SevenNet-0 (machine-learned potential) gives EuAgSF (P4/nmm, no. 129) a conventional cell volume of 151.6 Å³, a number of formula units Z of 2 and a volume per atom of 18.95 Å³.
r²SCAN predicts that TiGeO3 (R-3, no. 148) has a volume of the unit cell (hexagonal axes) of 435.3 Å³, a number of formula units Z of 6 and a volume per atom of 14.51 Å³.
r²SCAN predicts that HfCo4As2 (P42/mnm) (remark: doubtful) has a unit cell volume (14 atoms) of 185.4 Å³.
r²SCAN predicts that Zr3Ti2Si3 (P63/mcm) has a cell volume V (Z = 2) of 280.3 Å³.
PBE+D3(BJ) gives cubic sodium sulfide a unit cell volume of 266.4 Å³ and a number of atoms in the cell of 12.
SevenNet-0 (machine-learned potential) predicts that CoPtNi2 (Pmm2, no. 25) has a cell volume V (Z = 1) of 48.62 Å³.
optB86b-vdW gives Ta7Ir (Im-3m, no. 229) a cell volume (Z = 2) of 276.7 Å³.
r²SCAN gives UOs2Si2 (I4/mmm, no. 139) a unit cell volume of 166.7 Å³, a number of formula units Z of 2 and a volume per atom of 16.67 Å³.
r²SCAN gives Mg2CdS2Se (Cmc21, no. 36) a volume of the conventional unit cell (24 atoms) of 589.7 Å³.
GGA-PBEsol gives Cu4Al3 (R-3m) a cell volume (hexagonal axes, Z = 3) of 277.9 Å³.
r²SCAN predicts that BaSr5In6 (Cmmm) has a cell volume V of 822.5 Å³, a number of formula units Z of 2 and a volume per atom of 34.27 Å³.
PET-OMat-S (machine-learned potential) gives KTiTe2 (R3m, no. 160) a unit cell volume (hexagonal axes, 12 atoms) of 366.2 Å³ and a volume per atom of 30.52 Å³.
vdW-DF-cx gives GeO2 (Cc) a cell volume of 373.0 Å³, a number of atoms in the cell of 24 and a volume per atom of 15.54 Å³.
r²SCAN predicts that Cu2HgBrCl2I (P1, no. 1) has a unit cell volume (7 atoms) of 192.2 Å³.
r2SCAN+rVV10 gives Sr4AsPCl2 (P2/m) a unit-cell volume of 240.6 Å³, a number of formula units Z of 1 and a volume per atom of 30.07 Å³.
r²SCAN gives ScRuAl (P-6m2, no. 187) a unit cell volume of 51.09 Å³, a number of atoms in the cell of 3 and a volume per atom of 17.03 Å³.